Calculated properties

Crystal & Symmetry & Method & Range-separation parameter [Å⁻¹] \\
\hline
WCa₂TeO₈ & #3 & a fit to the RPA's screening (on r²SCAN's bands) & 1.41 \\
orthorhombic lutetium orthoaluminate & - & a fit to the RPA's screening (on r²SCAN's bands) & 1.52 \\
pseudocubic Si₃P₄ & #215 & a fit to the RPA's screening (on r²SCAN's bands) & 1.29 \\
PdNiCa₂O₆ & #12 & a fit to the RPA's screening (on r²SCAN's bands) & 1.43 \\
afwillite (Ca₃Si₂O₆(OH)₂·2H₂O) & - & a fit to the RPA's screening (on r²SCAN's bands) & 1.41 \\
Be₂ZnSi₃N₆ & #5 & a fit to the RPA's screening (on r²SCAN's bands) & 1.47 \\
Li4Sr4Ga3AlN8 & P1 & a fit to the RPA's screening (on r²SCAN's bands) & 1.33 \\
monoclinic perovskite bismuth scandium oxide & - & a fit to the RPA's screening (on r²SCAN's bands) & 1.37 \\
monocalcium gallate & #5 & a fit to the RPA's screening (on r²SCAN's bands) & 1.37 \\
Ga₂MgTe₄ & #82 & a fit to the RPA's screening (on r²SCAN's bands) & 1.12 \\
Sn₃Ca₂O₈ & #166 & a fit to the RPA's screening (on r²SCAN's bands) & 1.39 \\